First-principles data

Crystal; Space group; Functional; Energy above hull [meV/atom]; Cohesive energy [eV/atom]; States at Fermi level [per eV per atom]; Unenhanced Sommerfeld coefficient [mJ/(mol K²)]; Density [g/cm³]; Formation energy with spin-orbit coupling [eV/atom]
Pd3Pt2Cu6; R-3m, rhombohedral; r2SCAN; 37; 4.39; 0.41; 10.8; 12.37; -0.104
Cu2TaGe; P4/mmm, tetragonal; r2SCAN; 120; 4.97; 0.33; 3.08; 11.33; -0.060
Ca3PtAu; P21/c, monoclinic; r2SCAN; 36; 3.88; 0.50; 5.90; 6.32; -0.785
TiNbCuAu; P4mm, tetragonal; r2SCAN; 71; 4.79; 0.59; 5.52; 10.48; -0.197